DFT results

gamma-NOTa, Nᵢ center, in the growth regime where the defect forms most readily by r²SCAN with HSE06 band edges (remark: further charges may be stable) -> defect formation energy of the +3 charge state for E_F at the valence band edge -1.83 eV, defect formation energy of the +2 charge state for E_F at the valence band edge 0.22 eV, defect formation energy of the +1 charge state for E_F at the valence band edge 1.26 eV, defect formation energy of the 0 charge state for E_F at the valence band edge 3.23 eV, defect formation energy of the -1 charge state for E_F at the valence band edge 4.85 eV
InS₃Sb (Pnma, No. 62), Sb_In center, in the growth regime where the defect forms most readily by r²SCAN+rVV10 with HSE06 band edges (remark: further charges may be stable) -> defect formation energy of the +2 charge state for E_F at the valence band edge -1.65 eV, defect formation energy of the +1 charge state for E_F at the valence band edge -0.70 eV, defect formation energy of the 0 charge state for E_F at the valence band edge 0.25 eV